## AlCu intermetallic (P3m1, no. 156)
DFT-PBEsol results
volume of the conventional unit cell: 81.05 Å³
number of atoms in the cell: 6

## Ta₂O₅ (tantalum oxide) (Pmmn, no. 59)
SevenNet-l3i5 (machine-learned potential) results
volume of the conventional unit cell (14 atoms): 198.3 Å³

## VHfTaC₃ (vanadium hafnium tantalum carbide) (Imm2, no. 44)
DFT-HSE06 results
volume of the conventional unit cell (12 atoms): 129.0 Å³

## C₆H₁₄Cl₂Na₂O₉S₂ (C2/c, no. 15)
r2SCAN+rVV10 results
volume of the conventional unit cell: 1478 Å³
number of atoms in the cell: 140

## Ba₃ZnHgP₄ (barium zinc mercury phosphide) (Cm, no. 8)
vdW-DF-C09 results
volume of the conventional unit cell (18 atoms): 467.2 Å³

## Li₅Ga₂ intermetallic (C2/m, no. 12)
DFT-r2SCAN results
volume of the conventional unit cell (Z = 2): 220.6 Å³

## PbBr₂ (lead bromide) (P3m1, no. 156)
DFT (LDA) results
volume of the conventional unit cell: 294.3 Å³
number of formula units Z: 3

## FePt4 (I4/m)
DFT-PBEsol results
volume of the conventional unit cell (10 atoms): 144.7 Å³

## HgBe3S3Te (R3m)
DFT-PBEsol results
volume of the conventional unit cell (hexagonal axes, Z = 3): 443.3 Å³
volume per atom: 18.47 Å³

## VTi₂Se₆ (vanadium titanium selenide) (R3̄, no. 148)
r2SCAN+D3(BJ)-ATM results
volume of the conventional unit cell (hexagonal axes): 578.9 Å³
number of atoms in the cell: 27
volume per atom: 21.44 Å³

## Pd3CuSn2 (P4/mmm)
DFT-PBEsol results
volume of the conventional unit cell: 97.32 Å³
number of atoms in the cell: 6
volume per atom: 16.22 Å³

## KCu₂S₃ (potassium copper sulfide) (Cmcm, no. 63)
r2SCAN+rVV10 results
volume of the conventional unit cell (24 atoms): 486.5 Å³

## NaRh₂P₂ (sodium rhodium phosphide) (Amm2, no. 38)
DFT-r2SCAN results
volume of the conventional unit cell: 187.3 Å³
number of atoms in the cell: 10

## V2Pd3 (I4/mmm)
DFT-r2SCAN results
volume of the conventional unit cell: 145.6 Å³
number of atoms in the cell: 10

## Ni₅AuAl₆ intermetallic (Cmmm, no. 65)
DFT-r2SCAN results
volume of the conventional unit cell (Z = 2): 299.0 Å³

## CuCrHfS₄ (copper chromium hafnium sulfide) (Imma, no. 74)
DFT-r2SCAN results
volume of the conventional unit cell: 522.5 Å³
number of atoms in the cell: 28